crystal; space group; system; theory; calculated smallest valence-to-conduction band gap at the same k-point [eV]
Sb₄S₃Se₂Te; P3m1, trigonal; ε_[1-100] = -1.5%, uniaxial; BEEF-vdW; 0.608